According to r2SCAN, Mn2AlSi (I4/mmm) has a conventional cell volume of 103.0 Å³ and a number of formula units Z of 2.